Cd$_{4}$HgSe$_{5}$ in I-4
functional: PET-OMAD-S (machine-learned potential)
volume of the conventional unit cell: 565.4 Å³
number of formula units Z: 2

PtLiKSe$_{3}$ in C2/m
functional: PBE
volume of the conventional unit cell (24 atoms): 654.5 Å³

ordered Hf$_{0.75}$Ti$_{0.25}$Se$_{2}$ in C2/m
functional: LDA
volume of the conventional unit cell: 543.3 Å³
number of atoms in the cell: 24

MnNaGe in P4/nmm
functional: r2SCAN
volume of the conventional unit cell (6 atoms): 130.4 Å³
volume per atom: 21.73 Å³

Al$_{2}$Te$_{5}$ in I4/m
functional: r2SCAN+rVV10
volume of the conventional unit cell (14 atoms): 445.6 Å³

CeRuIn5 in P4/mmm
functional: r2SCAN
volume of the conventional unit cell (7 atoms): 165.8 Å³
volume per atom: 23.68 Å³

CdCaCu$_{4}$Si$_{2}$Te$_{8}$ in Amm2
functional: PET-OMat-S (machine-learned potential)
volume of the conventional unit cell: 943.0 Å³
number of formula units Z: 2
volume per atom: 29.47 Å³

TiSHCl in R3m
functional: CHGNet 0.3.0+D3(BJ) (machine-learned potential)
volume of the conventional unit cell (hexagonal axes, Z = 3): 176.3 Å³

SrZnC2O6 in R-3
functional: SOGGA
volume of the conventional unit cell (hexagonal axes, Z = 3): 344.6 Å³

Cu4NbS4Cl in Ima2
functional: r2SCAN+rVV10
volume of the conventional unit cell: 748.0 Å³
number of atoms in the cell: 40
volume per atom: 18.70 Å³

Pb$_{2}$MgSSe$_{2}$ in Imm2
functional: PET-OMat-S (machine-learned potential)
volume of the conventional unit cell: 312.0 Å³
number of formula units Z: 2

Ga$_{4}$As$_{3}$Sb in P-4m2
functional: PBEsol
volume of the conventional unit cell: 192.4 Å³
number of formula units Z: 1

Sn$_{3}$Ge$_{2}$Si in P3m1
functional: PBE
volume of the conventional unit cell (6 atoms): 178.4 Å³
volume per atom: 29.73 Å³

PbS in Pm-3m
functional: PBEsol
volume of the conventional unit cell (2 atoms): 45.89 Å³
volume per atom: 22.95 Å³

RuCrMo$_{2}$N$_{4}$ in P-3m1
functional: BLYP
volume of the conventional unit cell (Z = 1): 80.75 Å³

Ga$_{2}$InP$_{4}$H$_{3}$ in Cmc2$_{1}$
functional: HSE06
volume of the conventional unit cell: 740.4 Å³
number of atoms in the cell: 40

beta′-RuTa
functional: LAK
volume of the conventional unit cell: 32.76 Å³
number of atoms in the cell: 2

NaInF4 in R-3m
functional: PBE
volume of the conventional unit cell (hexagonal axes): 244.9 Å³
number of formula units Z: 3
volume per atom: 13.60 Å³

ordered HgSe$_{0.375}$Te$_{0.625}$ in P3m1
functional: PBEsol
volume of the conventional unit cell: 519.7 Å³
number of atoms in the cell: 16
volume per atom: 32.48 Å³

WTaNbRu3 in P4mm
functional: MACE-MPA-0 (machine-learned potential)
volume of the conventional unit cell: 94.49 Å³
number of formula units Z: 1

A15 Nb3Sn in Pm-3n
functional: MS2
volume of the conventional unit cell: 146.5 Å³
number of atoms in the cell: 8

Sn$_{2}$Sc$_{2}$La$_{2}$N in I4/mmm
functional: LDA
volume of the conventional unit cell: 325.3 Å³
number of formula units Z: 2

Fe$_{2}$Zn$_{5}$Cd$_{2}$S$_{10}$ in Pma2
functional: r2SCAN+rVV10
volume of the conventional unit cell: 793.8 Å³
number of formula units Z: 2

Co$_{2}$Fe$_{3}$Ti in Cmmm
functional: PBE
remark: doubtful
volume of the conventional unit cell: 145.2 Å³
number of formula units Z: 2